Hf2TiNi4Sb4 (I-42m, #121) by r²SCAN (remark: signs depend on the cell's orientation) → 41 component of the linear electro-optic tensor r 0.86 pm/V, 63 component of the linear electro-optic tensor r 0.82 pm/V
GeSiO4 (P3_121, #152) by r²SCAN (remark: signs depend on the cell's orientation) → 11 component of the linear electro-optic tensor r -0.64 pm/V, 41 component of the linear electro-optic tensor r -0.20 pm/V
LaPdBi (F-43m, #216) by r2SCAN and r2SCAN+rVV10 (remark: signs depend on the cell's orientation) → 41 component of the linear electro-optic tensor r 6.08 pm/V
SbP5 (Cm, #8) by r2SCAN and r2SCAN+rVV10 (remark: signs depend on the cell's orientation) → 42 component of the linear electro-optic tensor r 0.75 pm/V, 62 component of the linear electro-optic tensor r 0.56 pm/V, 23 component of the linear electro-optic tensor r 0.33 pm/V, 21 component of the linear electro-optic tensor r 0.03 pm/V